Computed values

AsRuTe (space group P2_1/c), 600 K; r2SCAN meta-GGA; phonon frequency at 50% of cumulative κ_lat (grain size 100 nm): 88 cm⁻¹; phonon frequency at 90% of cumulative κ_lat (grain size 100 nm): 175 cm⁻¹